With r2SCAN, we obtain for the Tc-Mn-Be compound Tc2MnBe16 in R3m a cell volume V (hexagonal axes, 57 atoms) of 489.6 Å³.
Calculations on the lanthanum nickel silicide LaNiSi in I41md with r2SCAN yield a conventional cell volume (12 atoms) of 245.2 Å³.
Calculations on YCoSb2 in P4/nmm with MACE-MPA-0 (machine-learned potential) yield a cell volume V (Z = 2) of 178.5 Å³.
With SevenNet-l3i5 (machine-learned potential), we obtain for ZrGe2SiO8 in Pmmm a unit cell volume of 124.4 Å³, a number of formula units Z of 1 and a volume per atom of 10.37 Å³.
With r2SCAN, we obtain for the Cs-Au-Sn compound Cs4Au7Sn2 in R-3m a cell volume V (hexagonal axes) of 1231 Å³ and a number of formula units Z of 3.
Calculations on the Ti-Mo-Cu compound TiMoCu2 in Pmn21 with EAM (force field) yield a unit cell volume of 116.5 Å³ and a number of atoms in the cell of 8.
Calculations on C16H11IO in P1 with PET-OMAD-S+D3(BJ) (machine-learned potential) yield a unit cell volume (29 atoms) of 298.8 Å³ and a volume per atom of 10.30 Å³.
With MACE-MPA-0 (machine-learned potential), we obtain for the magnesium cadmium tin sulfide MgCdSn2S4 in Amm2 a unit cell volume of 472.2 Å³ and a number of atoms in the cell of 16.